Computed values

We ran MS2 on IrRuCa2O6 in #12 (remark: other calculations of this phase find no net moment) and found that its total magnetic moment is 2.91 μB/formula unit.
We ran r2SCAN+rVV10 on CuBa2O2I2 in #11 and found that its total spin moment is 0.00 μB/formula unit.
We ran DFT-r2SCAN on HfCu in Pm-3m and found that its total magnetization is 0.7 μB per formula unit.
We ran DFT (LDA) on Heusler Co2MnGa in Fm-3m and found that its magnetic moment per formula unit is 4.06 μB.
When SrNi2ZnF8 in Cmmm is calculated with WC (remark: other calculations of this phase find no net moment), the total spin moment is 4.00 μB per formula unit.
When Ti3Mn3O8 in #12 is calculated with r2SCAN+U (remark: the magnetic order is undecided), the net magnetic moment is 3.00 μB per formula unit.
When Ir12Co3Cr in #123 is calculated with DFT-r2SCAN, the magnetic moment is 1.4 μB per formula unit.
We ran DFT-r2SCAN on EuAgMgCa in #216 (remark: not the ground state) and found that its net moment per formula unit is 7.49 μB.
When Mn2SiGe in P21 is calculated with DFT-PBEsol, the total magnetic moment per formula unit is 1.97 μB.
When Ga20InAg3S32 in #121 is calculated with DFT-HSE06, the total magnetization is 0.00 μB per formula unit.
We ran DFT-r2SCAN on OsSr4N4 in #2 and found that its total magnetic moment per formula unit is 0.00 μB.
We ran r2SCAN+rVV10 on ZrIBr2 in #59 and found that its magnetic moment per formula unit is 0.00 μB.
When Be7Cu16KSi8Te31Br in #8 is calculated with HSEsol, the total magnetization per formula unit is 0.00 μ_B.
When ScMnNS in P4/mmm is calculated with DFT-r2SCAN (remark: another spin order may be lower), the total spin moment is 4.51 μB/formula unit.
We ran DFT-r2SCAN on Ni2LaSrAs2 in #194 and found that its total magnetization is 0.00 μB per formula unit.
When UMo2O6 in C2/m is calculated with DFT-HSE06 (remark: another spin order may be lower), the magnetic moment is 2.00 μB per formula unit.
When FeMnLa2O6 in #148 is calculated with DFT-PBE, the total magnetization is 7.0 μB per formula unit.
When CrAgP2Se6 in #5 is calculated with DFT-PBEsol, the magnetic moment is 3.0 μB/formula unit.
When Li3Ru in P63/mmc is calculated with DFT-HSE06 (remark: another spin order may be lower), the total magnetization is 1.14 μB per formula unit.
When VMg14CuO16 in #47 is calculated with r2SCAN+U, the magnetic moment is 2.00 μB/formula unit.
We ran DFT-r2SCAN on CoIr2Zr4 in #166 (remark: another spin order may be lower) and found that its total spin moment per formula unit is 1.27 μB.
When Cu2SbAsS4 in #14 is calculated with DFT-r2SCAN, the total spin moment is 0.00 μB/formula unit.
We ran r2SCANh on Lu2Se3 in R-3c and found that its net magnetic moment is 0.00 μB/formula unit.
We ran DFT-PBEsol on Co4NbTi in #91 (remark: another spin order may be lower) and found that its magnetic moment is 0.92 μB/formula unit.
When Rb5AsO12Cl2 in #160 is calculated with r2SCAN+rVV10, the total magnetic moment is 0.00 μB per formula unit.
When lacunar spinel Nb4GaS8 is calculated with DFT-HSE06, the total magnetization per formula unit is 0.62 μ_B.
We ran DFT-r2SCAN on CdCsSb in #198 and found that its net magnetic moment is 0.00 μB per formula unit.
We ran DFT-r2SCAN on Ga2LuLaBa2O8 in #4 and found that its total spin moment is 0.00 μB/formula unit.
We ran DFT-r2SCAN on Pt3Ga2Al4 in P-3m1 and found that its magnetic moment per formula unit is 0.00 μB.
When CsRbMgMnF6 in Pmmm is calculated with DFT-PBEsol (remark: another spin order may be lower), the magnetic moment is 5.0 μB per formula unit.
We ran DFT-PBE on Zr3Mn3Ge2Si in P-62m and found that its total magnetic moment is 7.26 μB per formula unit.
We ran DFT-r2SCAN on Pt3Cu2O8 in #2 and found that its magnetic moment is 0.00 μB/formula unit.